Ti3SnO (titanium tin oxide) (Pm-3m, cubic), (100) surface by PET-MAD => adsorption energy of whole NH3 by a learned potential, which relaxed the structures -0.76 eV